niobium gallium carbide MAX phase (P63/mmc, No. 194), spin-orbit: if heavy by DFT-r2SCAN -> resistivity at 300 K of a square wire 8 nm wide in r2SCAN, with any correction for spin-orbit coupling 29.2 μΩ cm
Cu1 Nb1 (Cmcm, No. 63) by DFT-r2SCAN -> resistivity at 300 K of a square wire 8 nm wide in r2SCAN, with any correction for spin-orbit coupling 21.9 μΩ cm, Drude lifetime of the electrons at 300 K in r2SCAN, with any correction for spin-orbit coupling 5.7 fs, phonon-limited resistivity at 77 K by Ziman's formula in r2SCAN, with any correction for spin-orbit coupling 4.50 μΩ cm, plasma energy in r2SCAN, with any correction for spin-orbit coupling 5.56 eV, rise of the phonon-limited resistivity with temperature at 300 K in r2SCAN, with any correction for spin-orbit coupling 0.359 % per K, ratio of the highest to the lowest resistivity by direction 3.41
Al8 Co1 Y2 (P4/mmm, No. 123), spin-orbit: if heavy by DFT-r2SCAN -> resistivity at 300 K of a square wire 8 nm wide in r2SCAN, with any correction for spin-orbit coupling 21.9 μΩ cm